DFT results

- CaNb₂O₆ [P-3]: HSE06, on the structure from r2SCAN+U, of the electrons alone, at long wavelengths refractive index n (HSE06) 1.982, HSE06-calculated refractive-index anisotropy Δn 0.360; vs experiment: CaNb2O6 (fersmite, Pbcn): refractive index 2.07 (single crystal, least principal value)